DFT results

a-SiO₂/largely crystalline HfO₂ with a mixed PmO_x–EuO_x layer (75% Pm, 25% Eu) | r²SCAN with HSE06's opening (remark: a learned potential made the glass; 4f levels left out) | calculated slab E_g 5.013 eV
a-SiO₂/largely crystalline HfO₂ with a mixed DyO_x–RbO_x layer (75% Dy, 25% Rb) | r²SCAN with HSE06's opening (remark: a learned potential made the glass; 4f levels left out) | calculated slab E_g 4.768 eV
a-SiO₂/largely crystalline HfO₂ with a mixed BaO_x–YbO_x layer (75% Ba, 25% Yb) | r²SCAN with HSE06's opening (remark: a learned potential made the glass; 4f levels left out) | calculated slab E_g 4.602 eV
amorphous SiO2/largely crystalline HfO2 with an oxide layer of 75% Dy and 25% Ge | r²SCAN with HSE06's opening (remark: a learned potential made the glass; 4f levels left out) | calculated slab E_g 4.886 eV
a-SiO₂/largely crystalline HfO₂ with a mixed SnO_x–WO_x layer (75% Sn, 25% W) | r²SCAN with HSE06's opening (remark: a learned potential made the glass) | calculated slab E_g 3.585 eV